MgNi2B2 [No. 139] by LDA (VWN) => density of states N(E) averaged over approximately EF ± 0.2 eV 0.541 states/eV per atom
In4BSb5 [Imm2], +1% biaxial strain in the (001) plane, other dimensions held by r2SCAN+D4+SOC => density of states N(E) averaged over approximately EF ± 0.2 eV 0.039 states/eV per atom, energy difference ΔE with respect to the unstrained lattice 2.087 meV atom⁻¹, average in-plane stress (σxx + σyy)/2 (tensile > 0) 1.067 GPa
Zr2SbS [R3m] by HSE12s+SOC => density of states N(E) averaged over approximately EF ± 0.2 eV 0.495 states/eV per atom, Fermi velocity averaged over the Fermi surface 5.457 10⁵ m/s
Ru2AgCu5 [No. 123] by DFT-r2SCAN => density of states N(E) averaged over approximately EF ± 0.2 eV 0.492 states/eV per atom
Fe2SiGe [P4/mmm] by DFT (LDA) => density of states N(E) averaged over approximately EF ± 0.2 eV 0.319 states/eV per atom, Fermi velocity averaged over the Fermi surface 2.391 10⁵ m/s, Hill shear modulus 93.15 GPa, Hill-averaged Young's modulus 248.3 GPa, elastic stiffness coefficient c11 365.4 GPa, elastic stiffness coefficient c12 228.6 GPa
rock salt indium monotelluride, +2.4% uniaxial strain along [111] by rSCAN => density of states N(E) averaged over approximately EF ± 0.2 eV 0.482 states/eV per atom, Fermi velocity averaged over the Fermi surface 9.406 10⁵ m/s, energy difference ΔE with respect to the unstrained lattice 2.475 meV atom⁻¹, uniaxial stress σ (positive in tension) 1.093 GPa
manganese disulfide [No. 166], +2.4% biaxial strain in the (0001) plane by N12 => density of states N(E) averaged over approximately EF ± 0.2 eV 0.303 states/eV per atom, Fermi velocity averaged over the Fermi surface 1.818 10⁵ m/s, DOS spin polarization near EF -48.09 %, maximum spin magnetic moment on a single atom 2.848 μB [observed: unstrained MnS2 (Pa-3): ordered moment = 5 μB (for Mn, 4.2 K)]
Au2AgIn [No. 123] by AM05 => density of states N(E) averaged over approximately EF ± 0.2 eV 0.338 states/eV per atom, Fermi velocity averaged over the Fermi surface 10.35 10⁵ m/s